Calculated properties

the titanium telluride TiTe<sub>2</sub> (Pa-3, #205) was studied in r2SCAN+D3(BJ) (remark: another spin order may be lower), where its net magnetisation per formula unit equals 1.98 μ_B.
the barium thorium aluminum phosphide BaThAlP<sub>3</sub> (Cmcm, #63) was studied in DFT-r2SCAN, where its magnetic moment equals 0.00 μB per formula unit.